{"compound": "Cu2ZnMnTe4", "space_group": "I-42m", "system": "evaluated at temperature T = 300 K", "method": "r2SCAN+rVV10", "remark": "metallic, and in good metals electrons carry most of the heat; the lattice part leaves out scattering by electrons, so may be too high", "κL [W/(m K)]": 4.1, "kL (no isotope scattering) [W/(m K)]": 4.1, "lattice thermal conductivity κL for 100 nm grains [W/(m K)]": 2.4, "phonon thermal diffusivity [mm²/s]": 2.7, "constant-volume heat capacity [MJ/(m³ K)]": 1.49, "mode-heat-capacity-weighted average anharmonic linewidth as a percentage of frequency": 1.7}
{"compound": "YTi0.5Cr0.5O3", "space_group": "Pnma", "system": "random substitutional alloy", "method": "r2SCAN+U", "formation enthalpy [eV per atom]": -3.4}
{"compound": "LaCuOTe", "space_group": "P4/nmm", "system": "(102) surface, ending in CuO over Te, from the bulk band edges", "method": "HSE06 hybrid DFT", "E_vac − E_VBM [eV]": 4.3}
{"compound": "amorphous silicon lanthanum oxynitride (Si0.77La0.23O1.302N0.389)", "method": "a learned potential", "specific mass [g cm⁻³]": 3.545, "atomic density [atoms/nm³]": 71.936, "mean cation coordination number": 4.693}
{"compound": "PtGeS3", "space_group": "C2/m", "system": "evaluated at temperature T = 300 K", "method": "r2SCAN+rVV10", "phonon frequency at 50% of cumulative κ_lat (grain size 100 nm) [1/cm]": 79, "phonon frequency at 90% of cumulative κ_lat (grain size 100 nm) [1/cm]": 157}
{"compound": "Ba2La2Si4O13", "space_group": "P-1", "method": "r2SCAN meta-GGA", "bulk modulus K [GPa]": 93}
{"compound": "antiperovskite K3AuO(1 0 0) surface", "system": "top layer a half-occupied layer of KAu, then K2O", "method": "r2SCAN+rVV10", "tensile surface stress τ averaged over in-plane directions [N/m]": 0.1}
{"compound": "Li2Ti6O13", "space_group": "C2/m", "system": "Vac_O, on the 4i (0.16, 0, 0.9) site", "method": "r2SCAN with HSE06 band edges", "remark": "further charges may be stable", "zero-phonon line for hole capture in charge state +1 [eV]": 3.72, "Franck–Condon shift for hole capture at charge +1 [eV]": 0.97, "mean energy of the phonons coupled to hole capture by a centre of charge +1 [meV]": 83, "lower bound on the Huang–Rhys factor S for hole capture in charge state +1": 11.7, "classical barrier ΔEb for non-radiative hole capture in the +1 charge state [eV]": 1.95, "Eem (radiative h⁺ capture, initial charge +1) [eV]": 2.75}
{"compound": "BaMgTiSe4", "space_group": "P4/nbm", "method": "DFT (PBEsol)", "formation enthalpy [eV per atom]": -1.4}
{"compound": "Tl3Np3PuSe8", "space_group": "R-3m", "method": "r2SCAN+rVV10", "theoretical Eg (insulating spin channel) [eV]": 2.31}
{"compound": "ZrNbPd2Ga2", "space_group": "Pm", "method": "HSE06 hybrid DFT", "theoretical band gap Eg [eV]": 0.0}
{"compound": "WMo3Te4Se4", "space_group": "P3m1", "method": "r2SCAN+rVV10", "tellurium 5p occupation number per atom": 4.1, "occupied Te 5p band centre relative to the VBM [eV]": -3.27, "selenium 4p occupation number per atom": 4.2, "occupied Se 4p band centre relative to the VBM [eV]": -3.81}
{"compound": "Ca3Ag6SnSi5", "space_group": "Fmm2", "method": "r2SCAN meta-GGA", "formation enthalpy [eV per atom]": -0.3}
{"compound": "Ca2AuSb", "space_group": "Fm-3m", "method": "r2SCAN+rVV10", "gold 5d occupation number per atom": 9.9, "occupied Au 5d band centre relative to the VBM [eV]": -4.51, "antimony 5s occupation number per atom": 1.8, "occupied Sb 5s band centre relative to the VBM [eV]": -9.55, "antimony 5p occupation number per atom": 4.7, "occupied Sb 5p band centre relative to the VBM [eV]": -2.54}
{"compound": "Sr2MnN3", "space_group": "Cmce", "method": "r2SCAN meta-GGA", "mean net atomic charge of Sr from Bader analysis [e]": 1.49, "mean net atomic charge of Mn from Bader analysis [e]": 1.52, "mean net atomic charge of N from Bader analysis [e]": -1.50}
{"compound": "KLiN2H4S2O6", "space_group": "P21", "method": "r2SCAN meta-GGA", "mean net atomic charge of K from Bader analysis [e]": 0.90, "mean net atomic charge of Li from Bader analysis [e]": 0.91, "mean net atomic charge of N from Bader analysis [e]": -1.39, "mean net atomic charge of H from Bader analysis [e]": 0.46, "mean net atomic charge of S from Bader analysis [e]": 3.91, "mean net atomic charge of O from Bader analysis [e]": -1.45}
{"compound": "RbBiVI6", "space_group": "P312", "method": "r2SCAN+U+rVV10", "conduction-band effective mass [m0]": 1.30}
{"compound": "La2BiS", "space_group": "R-3m", "method": "r2SCAN+rVV10", "optical reflectivity R at 450 nm [%]": 34, "optical reflectivity R at 550 nm [%]": 35, "optical reflectivity R at 633 nm [%]": 27, "optical reflectivity R at 650 nm [%]": 27}
{"compound": "LiNb0.875Ta0.125O3", "space_group": "R3c", "system": "random substitutional alloy", "method": "HSE06 hybrid DFT", "separation between the VBM and the conduction-band edge close to wave vector (0, 0.12, 0.01) [eV]": 5.07, "separation between the VBM and the conduction-band edge close to wave vector (0.26, 0.27, 0.64) [eV]": 5.08, "energy gap to the conduction band edge at the Γ point [eV]": 5.09, "Ec(k) − E_VBM at zone-boundary k = (0, 0.5, 1) [eV]": 5.16, "separation between the VBM and the conduction-band edge close to wave vector (0.23, 0.13, 0.13) [eV]": 5.17}
{"compound": "C14H16O2Pd", "space_group": "C222_1", "method": "r2SCAN+rVV10 shifted to the HSE06 gap", "a-axis refractive index at 589 nm": 1.81, "refractive index nb at 589 nm": 2.37, "refractive index along the c axis at 589 nm": 2.03}
{"compound": "Nb2PdSn", "space_group": "Immm", "method": "r2SCAN meta-GGA", "mean ε2 over 800–2500 nm (interband only, no Drude term)": 31}
{"compound": "La3Al2", "space_group": "P4/mbm", "system": "Sr_La (6-fold site), site fraction 1/18", "method": "r2SCAN meta-GGA", "DOS within ~0.4 eV of EF [states/eV per atom]": 1.105}
{"compound": "PdF2", "space_group": "P2_1/c", "method": "r2SCAN meta-GGA", "conduction-band effective mass [m0]": 6.80}
{"compound": "TiMnSb", "space_group": "Pnma", "method": "r2SCAN with spin–orbit coupling", "spin magnetization μ₀M [T]": 0.43}
{"compound": "Ca2Au3Zn2", "space_group": "C2/m", "method": "r2SCAN meta-GGA", "bulk modulus K [GPa]": 70}
{"compound": "Ca2CoWO6", "space_group": "R3", "method": "r2SCAN+U", "magnetic moment [μB/atom]": 0.0}
{"compound": "MgZnB2O5", "space_group": "P-1", "method": "HSE06 hybrid DFT", "theoretical band gap Eg [eV]": 6.2}
{"compound": "C24H22Cl6N6O4Zn", "space_group": "C2", "method": "r2SCAN+rVV10", "average volume per atom [Å³/atom]": 11}
{"compound": "Cmce BaB2Se6(001) on Fd-3m MgAl2O4(110)", "method": "r2SCAN+rVV10", "work of separation [J m-2]": 0.67, "minimum interfacial distance [Å]": 2.57, "dipole potential step across the interface [eV]": 0.17}
{"compound": "Ge(111)–V interface", "method": "r2SCAN with HSE06 band edges", "Schottky barrier Φn [eV]": 0.678, "Schottky barrier Φp [eV]": -0.0249}
{"compound": "Ti2TaSb", "space_group": "Ama2", "method": "r2SCAN meta-GGA", "DOS at the Fermi level [per eV per atom]": 0.84}
{"compound": "Ta5As4(1 2 0) surface", "space_group": "I4/m", "method": "r2SCAN meta-GGA", "work function Φ [eV]": 3.9}